First-principles data

- YRhIrGe2 (space group P4/nmm): r2SCAN R(450 nm) 44 %, R(550 nm) 47 %, R(633 nm) 50 %, R(650 nm) 52 %
- Pn-3m Cu2O(110) on P4/nmm PbClF(001): r2SCAN+rVV10 with HSE06 band edges valence band offset Ev(Cu₂O) − Ev(PbClF) 3.57 eV, conduction band offset Ec(Cu₂O) − Ec(PbClF) 1.23 eV